Computed values

r2SCAN meta-GGA run on yttrium nickel antimonide Y2NiSb (Amm2, orthorhombic) finished: energy above the convex hull = 89 meV atom⁻¹, cohesive energy = 4.66 eV atom⁻¹, N(EF) = 0.54 per eV per atom, unrenormalized Sommerfeld coefficient γ0 = 5.12 mJ/(mol K²), theoretical density = 6.22 g/cm^3, formation energy with SOC = -0.798 eV atom⁻¹
r2SCAN+U+rVV10 run on silver lead manganese chloride AgPb2MnCl8 (P2/m, monoclinic) finished: energy above the convex hull = 74 meV atom⁻¹, N(EF) = 0.35 per eV per atom, unrenormalized Sommerfeld coefficient γ0 = 10.0 mJ/(mol K²), theoretical density = 4.46 g/cm^3, formation energy with SOC = -1.104 eV atom⁻¹
r2SCAN meta-GGA run on La2Ni5B4 (C2/m) finished: energy above the convex hull = 3 meV atom⁻¹, cohesive energy = 5.56 eV atom⁻¹, N(EF) = 0.42 per eV per atom, unrenormalized Sommerfeld coefficient γ0 = 10.9 mJ/(mol K²), theoretical density = 7.34 g/cm^3
r2SCAN meta-GGA run on lanthanum bismuth manganese oxide LaBi3Mn4O12 (Pm, monoclinic) finished: energy above the convex hull = 40 meV atom⁻¹, cohesive energy = 4.89 eV atom⁻¹, N(EF) = 0.12 per eV per atom, unrenormalized Sommerfeld coefficient γ0 = 5.8 mJ/(mol K²), theoretical density = 8.20 g/cm^3, formation energy with SOC = -1.923 eV atom⁻¹
r2SCAN meta-GGA run on Nb3Ru2 intermetallic (P4/mmm, tetragonal) finished: energy above the convex hull = 74 meV atom⁻¹, cohesive energy = 6.59 eV atom⁻¹, N(EF) = 0.99 per eV per atom, unrenormalized Sommerfeld coefficient γ0 = 11.70 mJ/(mol K²), theoretical density = 9.85 g/cm^3
r2SCAN meta-GGA run on C2OSc4 (R-3m, rhombohedral) finished: energy above the convex hull = 24 meV atom⁻¹, cohesive energy = 6.33 eV atom⁻¹, N(EF) = 0.32 per eV per atom, unrenormalized Sommerfeld coefficient γ0 = 5.25 mJ/(mol K²), theoretical density = 3.59 g/cm^3
r2SCAN meta-GGA run on niobium silicide Nb2Si (I4/mcm, tetragonal) finished: energy above the convex hull = 25 meV atom⁻¹, cohesive energy = 6.47 eV atom⁻¹, N(EF) = 0.60 per eV per atom, unrenormalized Sommerfeld coefficient γ0 = 4.20 mJ/(mol K²), theoretical density = 7.26 g/cm^3
r2SCAN meta-GGA run on Ti3PtC2 (P63/mmc) finished: energy above the convex hull = 36 meV atom⁻¹, cohesive energy = 6.79 eV atom⁻¹, N(EF) = 0.58 per eV per atom, unrenormalized Sommerfeld coefficient γ0 = 8.22 mJ/(mol K²), theoretical density = 8.27 g/cm^3, formation energy with SOC = -0.954 eV atom⁻¹